* Cs2Pt4Ge3Si [Amm2]: r2SCAN conventional cell volume 522.6 Å³, number of atoms in the cell 20
* MnMo3S8 [R-3m]: rVV10 cell volume (hexagonal axes) 672.6 Å³, number of atoms in the cell 36, volume per atom 18.68 Å³
* Ag6Co [R-3]: MACE-MPA-0 (machine-learned potential) unit cell volume (hexagonal axes) 358.6 Å³, number of atoms in the cell 21, volume per atom 17.08 Å³
* MgTi2Pt4Zn [R-3m]: PBEsol unit-cell volume (hexagonal axes) 361.3 Å³, number of atoms in the cell 24
* Ca2Fe2O5 [Pbam]: r2SCAN+U conventional cell volume (18 atoms) 214.4 Å³
* InI2 [I4_1]: PBE volume of the conventional unit cell 1500 Å³, number of formula units Z 8
* Cd3ZnSeTe3 [R3m]: LDA volume of the unit cell (hexagonal axes) 727.7 Å³, number of atoms in the cell 24
* Sn3Ge3N8 [Pm]: PBEsol volume of the conventional unit cell 196.8 Å³, number of formula units Z 1
* ZrTl6 [Fm-3m]: HSE06 conventional cell volume (Z = 4) 786.6 Å³
* Ge3Se4 [C2/m]: r2SCAN+rVV10 conventional cell volume 316.5 Å³, number of atoms in the cell 14
* Rb2KNi2F7 [I4/mmm]: PBE+U unit cell volume (24 atoms) 371.5 Å³
* NaCl-type SnSe: PET-OMat-S (machine-learned potential) volume of the unit cell (8 atoms) 222.2 Å³
* MgCr2O4 [I41/amd]: rigid-ion Morse (force field) (remark: doubtful) conventional cell volume 295.5 Å³, number of formula units Z 4
* SrHgBi [P6_3/mmc]: PBE cell volume (6 atoms) 199.4 Å³
* La5RhZn4 [P4/mmm]: r2SCAN unit cell volume 257.0 Å³, number of atoms in the cell 10
* Ba2Bi2O2Te3 [C2/m]: r2SCAN+rVV10 unit cell volume 539.5 Å³, number of formula units Z 2